Calculated properties

Crystal, Space group, Functional, Minimum direct G0W0 band gap (HSE06 starting point) [eV], G0W0 offset of the lowest direct gap above the band gap (HSE06 starting point) [eV]
ordered CdSe0.8S0.2, P3m1, G0W0@HSE06, 2.06, 0.00